First-principles data

Crystal	Symmetry	Theory	Unit cell volume (16 atoms) [Å³]
Si2CGe	Cm	PBEsol	236.4